Calculations on Cs₂Mn₃Te₄ [Ibam, no. 72] with r2SCAN+rVV10 yield a constant-volume heat capacity (Cv, 50 K) of 121.5 J/(mol K), a constant-volume heat capacity (Cv, 100 K) of 180.0 J/(mol K), a constant-volume heat capacity (Cv, 200 K) of 211.5 J/(mol K), a constant-volume heat capacity (Cv, 298 K) of 217.8 J/(mol K), a constant-volume heat capacity (Cv, 600 K) of 223.2 J/(mol K) and a constant-volume heat capacity (Cv, 1000 K) of 224.1 J/(mol K).

With PBEsol+DMFT, we obtain for Co₂NiSn [P4/mmm, no. 123] (same cell size and shape as Co₂NiGa) a Sommerfeld coefficient γ of 37.108 mJ/(mol K²).

With r2SCAN, we obtain for BaPdPtAl2 [P4/nmm] an E_hull of 71 meV per atom, a cohesive energy of 4.65 eV per atom, a DOS(EF) of 0.56 per eV per atom, a bare linear specific-heat coefficient γb of 6.60 mJ/(mol K²), a volumetric mass density of 7.75 g/cm3 and a formation energy with SOC of -0.841 eV per atom.

With r2SCAN+U+rVV10, we obtain for LiNi₂Br₆ [C2/m, no. 12] an E_hull of 81 meV per atom, a DOS(EF) of 0.60 per eV per atom, a bare linear specific-heat coefficient γb of 12.60 mJ/(mol K²) and a volumetric mass density of 4.77 g/cm3.

With r2SCAN, we obtain for Sr₂RhAu [P2₁/m, no. 11] an E_hull of 36 meV per atom, a cohesive energy of 3.61 eV per atom, a DOS(EF) of 0.29 per eV per atom, a bare linear specific-heat coefficient γb of 2.72 mJ/(mol K²), a volumetric mass density of 7.20 g/cm3 and a formation energy with SOC of -0.503 eV per atom.

Calculations on Y₁₀PdAl₃ [P6₃/mmc, no. 194] with r2SCAN yield an E_hull of 7 meV per atom, a cohesive energy of 4.35 eV per atom, a DOS(EF) of 0.77 per eV per atom, a bare linear specific-heat coefficient γb of 25.3 mJ/(mol K²) and a volumetric mass density of 4.56 g/cm3.

With r2SCAN+rVV10, we obtain for amorphous Si₀.₅₆La₀.₃₆Ti₀.₀₈O₁.₈₂ (remark: a learned potential made the glass) a lattice vibrational entropy at 300 K of 2.23 k_B per atom and an energy of zero-point motion of 84.4 meV per atom.

Calculations on SnSe₂ [Fd3̄m, no. 227] with r2SCAN+rVV10 yield a lattice vibrational entropy at 50 K of 15.3 J/(mol K), a lattice vibrational entropy at 100 K of 43.8 J/(mol K), a lattice vibrational entropy at 200 K of 87.0 J/(mol K), a lattice vibrational entropy at 298 K of 114.9 J/(mol K), a lattice vibrational entropy at 600 K of 166.2 J/(mol K) and a lattice vibrational entropy at 1000 K of 204.0 J/(mol K). Experiment gives SnSe2 (P-3m1) a standard entropy of 118 J/(mol K) (298 K).

With r2SCAN, we obtain for Zr6C5N [C2/m] an E_hull of 0.0 meV per atom, a cohesive energy of 7.61 eV per atom, a DOS(EF) of 0.15 per eV per atom, a bare linear specific-heat coefficient γb of 4.3 mJ/(mol K²) and a volumetric mass density of 6.66 g/cm3.

With r2SCAN, we obtain for LaAgAl [Pnma, no. 62] an E_hull of 38 meV per atom, a cohesive energy of 3.86 eV per atom, a DOS(EF) of 0.78 per eV per atom, a bare linear specific-heat coefficient γb of 5.49 mJ/(mol K²) and a volumetric mass density of 6.36 g/cm3.

Calculations on LiSrNp₂O₈ [C2/m, no. 12] with r2SCAN yield an E_hull of 108 meV per atom, a cohesive energy of 5.74 eV per atom, a DOS(EF) of 0.53 per eV per atom, a bare linear specific-heat coefficient γb of 14.9 mJ/(mol K²), a volumetric mass density of 6.53 g/cm3 and a formation energy with SOC of -2.882 eV per atom.

With r2SCAN, we obtain for CaAg₄Zn₂ [I4/mmm, no. 139] an E_hull of 21 meV per atom, a cohesive energy of 2.53 eV per atom, a DOS(EF) of 0.36 per eV per atom, a bare linear specific-heat coefficient γb of 5.88 mJ/(mol K²) and a volumetric mass density of 7.79 g/cm3.

Calculations on Ag₂Mn₃S₆ [C2/m, no. 12] with r2SCAN yield an E_hull of 14 meV per atom, a cohesive energy of 3.67 eV per atom, a DOS(EF) of 0.15 per eV per atom, a bare linear specific-heat coefficient γb of 4.0 mJ/(mol K²) and a volumetric mass density of 4.60 g/cm3.

With r2SCAN+rVV10, we obtain for Ga₄BiAs₃ [P4̄3m, no. 215] an E_hull of 57 meV per atom, a cohesive energy of 3.26 eV per atom, a DOS(EF) of 0.001 per eV per atom, a bare linear specific-heat coefficient γb of 0.024 mJ/(mol K²), a volumetric mass density of 6.02 g/cm3 and a formation energy with SOC of -0.265 eV per atom.

With PBEsol+DMFT, we obtain for Zr₃Ti₃CoSe₂ [P6̄2m, no. 189] a Sommerfeld coefficient γ of 16.209 mJ/(mol K²).

Calculations on Ca₆Zn₂Ga [Immm, no. 71] with r2SCAN yield an E_hull of 35 meV per atom, a cohesive energy of 2.25 eV per atom, a DOS(EF) of 0.56 per eV per atom, a bare linear specific-heat coefficient γb of 11.79 mJ/(mol K²) and a volumetric mass density of 2.68 g/cm3.